Calculated properties

crystal, symmetry, method, result
B5P2AsBi2, C2, PBEsol, unit-cell volume (Z = 2) 297.2 Å³
Cu2GaBS4, I-42m, r2SCAN+rVV10, cell volume 256.8 Å³; number of atoms in the cell 16
RuPdNi2Si2Ge2, Pm, r2SCAN, cell volume (8 atoms) 109.6 Å³
VW3CN3, Cm, PBE, unit cell volume 177.9 Å³; number of formula units Z 2
hcp Y, -, r2SCAN, unit-cell volume 67.48 Å³; number of atoms in the cell 2; volume per atom 33.74 Å³
double perovskite LiBa2ReO6, Fm-3m, PBEsol, unit cell volume 531.7 Å³; number of atoms in the cell 40
PmAu2Bi, Fm-3m, r2SCAN, unit cell volume 379.4 Å³; number of atoms in the cell 16
Pb2ZrNbO6, P4/mmm, SevenNet-0 (machine-learned potential), unit cell volume (Z = 1) 144.1 Å³; volume per atom 14.41 Å³